Q: What does HSE06 give for calcite-type AlBO3 (temperature: 300)?
A: The lattice thermal conductivity along c at 300 K by the Boltzmann equation in HSE06 is 40.62 W/(m K).

Q: What does r²SCAN+rVV10 give for thallium cerium scandium sulfide (Tl3CeSc2S6) (space group #12)?
A: The other spins edge below the valence band top is 0.85 eV and the other spins edge above the conduction band bottom is 0.03 eV.

Task: estimate the r²SCAN result for CaRh3ZnGa (space group P-6m2) (remark: metallic, and in good metals electrons carry most of the heat).
Answer: bulk over shear modulus 2.65, longitudinal sound speed 5.08 km/s, transverse sound speed 2.55 km/s, mean sound speed 2.86 km/s, Debye temperature 331 K and minimum lattice thermal conductivity 0.86 W/(m K)

Task: estimate the r²SCAN+rVV10 result for C2H10N2S4W (space group #19).
Answer: energy above hull 51 meV/atom, cohesive energy 3.99 eV/atom, density 2.67 g/cm³ and formation energy with spin-orbit coupling -0.352 eV/atom

Q: What does r²SCAN+U give for MgMnF6 (space group R-3) (remark: the magnetic order is undecided)?
A: The magnetisation is 0.37 T and the lead of parallel spins over the best other order is 0.0 meV per magnetic atom.

Task: estimate the r²SCAN result for scandium rhodium antimonide (Sc6RhSb2) (space group #189).
Answer: magnetisation 0.20 T and spin polarisation at Fermi level 14 %

Q: What does SCAN give for magnesium manganese tin germanide (Mg4Mn4Sn3Ge) (space group #107) (remark: doubtful: it includes the strain energy of another functional's geometry)?
A: The energy of formation is -0.2 eV/atom.

Q: What does r²SCAN give for intermetallic Pd2InGa (space group #4)?
A: The colour CIELAB (L*) is 82, the colour CIELAB (a*) is -1, the colour CIELAB (b*) is 7 and the colour CIELAB (C*) is 7.

Task: estimate the r²SCAN shifted to the HSE06 gap result for ZnSrOS (space group #29).
Answer: refractive index at long wavelengths 2.01, electronic permittivity 4.05, refractive index at 589 nm 2.08, birefringence at long wavelengths 0.048, birefringence at 589 nm 0.055 and Abbe number 21

Task: estimate the HSE06 + SOC result for negative charge carriers (e⁻) in CuSrSbTe3 (space group #11).
Answer: Seebeck coefficient at 900 K (doping 1e+18 per cm³) -446 μV/K, Seebeck coefficient at 900 K (doping 1e+19 per cm³) -353 μV/K, Seebeck coefficient at 900 K (doping 1e+20 per cm³) -176 μV/K and Seebeck coefficient at 900 K (doping 1e+21 per cm³) -69 μV/K

Task: estimate the r²SCAN + SOC result for Cr2SiO4 (space group #70).
Answer: magnetic anisotropy constant 1.18 MJ/m³ and magnetic anisotropy energy 0.28 meV per magnetic atom

Task: estimate the r²SCAN result for scandium zirconium tantalum oxide (ScZrTaO6) (space group #102) (remark: signs depend on the cell's orientation).
Answer: piezoelectric strain coefficient (d15) -1.1 pC/N, piezoelectric strain coefficient (d31) -0.4 pC/N and piezoelectric strain coefficient (d33) -0.1 pC/N

Task: estimate the r²SCAN+U+rVV10 result for mercury manganese bromide (HgMnBr3) (space group #12).
Answer: energy of formation -0.9 eV/atom

Q: What does r²SCAN give for Rb2Be(SO4)2·2H2O (space group P21/c)?
A: The shear modulus is 13.1 GPa, the Young's modulus is 34.0 GPa, the Poisson ratio is 0.30, the density is 2.72 g/cm³, the hydrostatic bulk modulus is 27.9 GPa and the universal anisotropy index is 0.65.
Experiment gives it a density of 2.722 g/cm³ (calculated from X-ray cell).

Q: What does PBEsol give for YMg2SbO6 (space group #146)?
A: The volume is 12 Å³/atom.

Task: estimate the r²SCAN+rVV10 result for the CoAl (110)/Ti-terminated 211 MAX-structured Ti2SnC (0001) interface.
Answer: work of separation 4.61 J/m², work of adhesion (at most twice the metal's surface energy) 4.61 J/m², contact angle 43 degrees and spacing 2.27 Å

Q: What does HSE06 + SOC give for negative charge carriers (e⁻) in magnesium beryllium selenide (MgBe2Se3) (space group #9)?
A: The Seebeck coefficient at 900 K (doping 1e+18 per cm³) is -558 μV/K, the Seebeck coefficient at 900 K (doping 1e+19 per cm³) is -363 μV/K, the Seebeck coefficient at 900 K (doping 1e+20 per cm³) is -196 μV/K and the Seebeck coefficient at 900 K (doping 1e+21 per cm³) is -71 μV/K.

Task: estimate the OFR2 result for intermetallic W2IrPt (space group #139).
Answer: energy of formation -0.2 eV/atom

Q: What does r²SCAN give for intermetallic Sr2Au3Al5 (space group #72)?
A: The permittivity at 633 nm (ε1) is -8.2 and the permittivity at 633 nm (ε2) is 16.

Q: What does r²SCAN+U give for CrMgCuLiO4 (space group #10)?
A: The bulk modulus is 157 GPa.

Task: estimate the r²SCAN shifted to the HSE06 gap + SOC result for lead zirconium fluoride (Pb3ZrF10) (space group #63).
Answer: refractive index at long wavelengths 1.80, electronic permittivity 3.24, refractive index at 589 nm 1.83, birefringence at long wavelengths 0.022, birefringence at 589 nm 0.022 and Abbe number 39

Q: What does r²SCAN+rVV10 with HSE06 band edges give for rhombohedral RbDyO2 (0001) on tetragonal AgInS2 (103), lattice match 3 (remark: 4f levels left out)?
A: The valence offset (film less substrate) is 0.460 eV and the conduction offset (film less substrate) is 4.04 eV.

Task: estimate the r²SCAN result for the (001) surface of TiTa2Nb6 (space group C2/m) (5.0 Å film).
Answer: density of states within about 0.2 eV of the Fermi level 1.390 states/eV per atom

Task: estimate the r²SCAN+rVV10 result for MoCu2Ni (space group P4/mmm) (remark: doubtful: a missing or small moment may come from starting with too little spin, or none).
Answer: volume 12 Å³/atom